Calculated properties

| Compound | Space group | System | Method | Remark | Result | expt. |
|---|---|---|---|---|---|---|
| tetragonal Ca-Cd-Zn compound CaCd<sub>4</sub>Zn<sub>2</sub> | #139 | - | DFT-r2SCAN | - | E<sub>form</sub> -0.14 eV per atom | - |
| 4H-carborundum | - | F at the C position neighboring vanadium at the Si position | DFT-HSE06 | - | ε(+2/+3) − E<sub>v</sub> 0.30 eV; E<sub>c</sub> − ε(+2/+3) 2.84 eV; ε(0/+2) − E<sub>v</sub> 1.55 eV; E<sub>c</sub> − ε(0/+2) 1.59 eV; acceptor ionization energy (-1/0) 2.53 eV; E<sub>c</sub> − ε(-1/0) 0.61 eV | - |
| cubic Zr-Pt-Ni-Cd compound ZrPtNiCd | #216 | - | DFT (LDA) | doubtful: it includes the strain energy of another functional's geometry | E<sub>form</sub> -0.54 eV per atom | - |
| orthorhombic barium magnesium arsenide (Ba<sub>2</sub>MgAs<sub>2</sub>) | #36 | - | r2SCAN and r2SCAN+rVV10 | signs depend on the cell's orientation | ionic contribution to the Pockels coefficient r<sub>33</sub> -2.49 pm/V; ionic contribution to the Pockels coefficient r<sub>23</sub> 1.55 pm/V; ionic contribution to the Pockels coefficient r<sub>42</sub> 1.45 pm/V; ionic contribution to the Pockels coefficient r<sub>13</sub> 0.75 pm/V; ionic contribution to the Pockels coefficient r<sub>51</sub> 0.44 pm/V | - |
| tetragonal Ge<sub>3</sub>Si | #115 | - | PBEsol on HSE06 bands + SOC | - | electron mobility in the ab plane at 300 K 14490 cm² V⁻¹ s⁻¹ | Si0.25Ge0.75 (alloy, Fd-3m): electron mobility = 370 cm²/(V s) (2.9e+16 carriers per cm³) |
| orthorhombic Ti-Nb-Zn compound Ti<sub>6</sub>NbZn<sub>5</sub> | #65 | - | DFT-r2SCAN | - | K<sub>0</sub> 122 GPa | - |
| tetragonal Y-Mg-Ag compound Y<sub>2</sub>MgAg<sub>5</sub> | #139 | - | DFT-r2SCAN | - | (ρλ)_max (worst transport axis) 18.5 ×10⁻¹⁶ Ω m² | - |
| tetragonal La<sub>2</sub>TiZnAs<sub>2</sub>O<sub>2</sub> | #115 | - | DFT-r2SCAN | - | Zn quadrupolar coupling constant C<sub>Q</sub> (absolute value) 8.75 MHz; highest pure quadrupole resonance frequency of zinc 2.63 MHz; electric field gradient V<sub>zz</sub> at As 13.5 ×10²¹ V/m²; As-site field-gradient asymmetry parameter 0.64; As quadrupolar coupling constant C<sub>Q</sub> (absolute value) 101 MHz; highest pure quadrupole resonance frequency of arsenic 54.0 MHz | - |
| GdScS3 | Pnma | - | r2SCAN and PBEsol | - | high-frequency relative permittivity 8.78; ionic permittivity 13.5; n 2.96; n<sub>max</sub> − n<sub>min</sub> 0.103; optical reflectivity at photon energies below E<sub>g</sub> 0.245; electronic polarizability 18.6 Å³ per formula unit | - |
| triclinic cobalt protactinium oxide (Co<sub>3</sub>PaO<sub>6</sub>) | #2 | - | r2SCAN+U | - | total spin mag. moment incl. SO coupling 3.99 μB per formula unit | - |
| Rb2SbSeCl5 | I4mm | +3.38% shear strain between [110] and [001] | DFT-HSE06 | - | calculated minimum direct energy gap 1.176 eV; strain energy 0.716 meV per atom; shearing stress 0.207 GPa | - |
| orthorhombic HfGeSeTe<sub>3</sub> | #36 | - | rev-vdW-DF2 | - | electron band mass 0.39 m₀ | - |
| C11H21N3 | Cc | - | r2SCAN+rVV10 | - | electron band mass 1.40 m₀ | - |
| tetragonal La<sub>2</sub>Zn<sub>2</sub>SbAsO<sub>2</sub> | #99 | temp. 600 K | DFT-r2SCAN | - | phonon frequency at 50% of cumulative κ<sub>lat</sub> (grain size 100 nm) 63 cm^-1; phonon frequency at 90% of cumulative κ<sub>lat</sub> (grain size 100 nm) 338 cm^-1 | - |
| orthorhombic LaAsSe | #62 | - | r2SCAN+rVV10 | - | colour parameter L* 66; colour parameter a* 1; CIELAB b* -5; metric chroma C*<sub>ab</sub> 5 | - |
| tetragonal Ti-V-Ir compound TiVIr<sub>6</sub> | #123 | - | DFT-r2SCAN | - | electric field gradient V<sub>zz</sub> at Ti -0.08 ×10²¹ V/m²; Ti-site field-gradient asymmetry parameter 0.00; Ti quadrupolar coupling constant C<sub>Q</sub> (absolute value) 0.458 MHz; highest pure quadrupole resonance frequency of titanium 0.098 MHz; electric field gradient V<sub>zz</sub> at V 0.31 ×10²¹ V/m²; V-site field-gradient asymmetry parameter 0.00 | - |
| cubic Co-Zn compound CoZn<sub>7</sub> | #225 | - | DFT-r2SCAN | - | reflectivity for light of wavelength 450 nm 62 %; reflectivity for light of wavelength 550 nm 68 %; reflectivity for light of wavelength 633 nm 66 %; reflectivity for light of wavelength 650 nm 66 % | - |
| hexagonal tin lead silicide (Sn<sub>2</sub>PbSi) | #187 | -3% strain along [0001], no Poisson relaxation | DFT-PBEsol | doubtful | density of electronic states g(E) within roughly 0.2 eV on either side of the Fermi level 0.204 states/eV per atom | - |
| orthorhombic barium manganese tin selenide (BaMnSnSe<sub>4</sub>) | #43 | - | r2SCAN+rVV10 | - | θ<sub>CW</sub> -44 K | - |
| amorphous Zr59Al24Hf17 oxynitride with 15% N | - | - | r2SCAN+rVV10 | a learned potential made the glass | density 5.821 g/cm³; Young's modulus 151.682 GPa; mean cation coordination number 5.861; average nearest-neighbor bond length 2.078 Å; formation energy per atom -3.248 eV per atom | - |
| monoclinic Mg(VO)<sub>2</sub>(PO<sub>4</sub>)<sub>2</sub> | #12 | - | DFT-HSE06 | - | high-frequency relative permittivity 3.07; n 1.75; n<sub>max</sub> − n<sub>min</sub> 0.090; optical reflectivity at photon energies below E<sub>g</sub> 0.075; electronic polarizability 17.1 Å³ per formula unit | - |
| orthorhombic neptunium(III) bromide | #63 | - | DFT-HSE06 | - | calculated monolayer bandgap E<sub>g</sub> 3.27 eV | - |
| rhombohedral indium vanadium oxide (In<sub>3</sub>VO<sub>6</sub>) | #148 | (10-11) slab, terminated by half a layer of O over O and In and, on the other side, terminated by half a layer of O over In, O and InO<sub>2</sub> | DFT-r2SCAN | - | average surface formation energy 1.26 J/m2; average of the principal surface stresses (mean of both faces, tension positive) 1.0 N/m | - |
| YWN3 | R3c | -2% uniaxial strain along [11-20] | DFT-PBEsol | - | wavenumber of the lowest-lying optical phonon at the Brillouin zone centre (negative if imaginary) 102.3 cm^-1; one-third of the trace of the high-frequency dielectric tensor 13.13; directionally averaged long-wavelength refractive index 3.623 | - |
| tetragonal Sc-Au-Ga compound Sc<sub>5</sub>AuGa<sub>2</sub> | #140 | - | DFT-r2SCAN | - | E<sub>form</sub> -0.62 eV per atom | - |
| AgBiF4 | P4/mmm | electrons | r2SCAN + SOC | - | peak relaxation-time-normalized power factor at 300 K 3.2 ×10¹⁰ W/(m K² s); peak relaxation-time-normalized power factor at 600 K 8.9 ×10¹⁰ W/(m K² s); peak relaxation-time-normalized power factor at 900 K 16 ×10¹⁰ W/(m K² s) | - |
| Ti3Ir4Al | Pmma | - | DFT-r2SCAN | - | wavelength at the reflectance minimum 670 nm; dip reflectivity R<sub>dip</sub> 51 % | - |
| monoclinic scandium hafnium zirconium phosphide (ScHf<sub>2</sub>ZrP<sub>4</sub>) | #10 | - | DFT-r2SCAN | - | density of states at the Fermi energy 0.38 per eV per atom | - |
| monoclinic C<sub>11</sub>H<sub>16</sub>Cl<sub>2</sub>N<sub>2</sub>OPd | #5 | - | DFT-HSE06 | - | calculated band gap 3.98 eV | - |
| tetragonal Mg-Y compound MgY<sub>2</sub> | #139 | - | DFT-r2SCAN | - | atomic volume 29.7 Å3/atom | - |
| orthorhombic Y-Fe-Pb compound Y<sub>12</sub>Fe<sub>5</sub>Pb | #71 | double counting: fixed, bands: r2scan, kelvin: 300 | r2SCAN+DMFT at 300 K with a fixed double counting | - | magnetic-ion contribution to the states at the poorer edge of the DMFT gap (0 if there is no gap or a wide band sets it) 0.00 % | - |
| rhombohedral Ba<sub>2</sub>PbB<sub>6</sub>O<sub>12</sub> | #167 | (0001) slab | band alignment in G0W0 (on r2SCAN's bands) | - | ionisation energy of the most stable surface (G₀W₀) 6.58 eV; G0W0 electron affinity of the most stable surface -0.10 eV | - |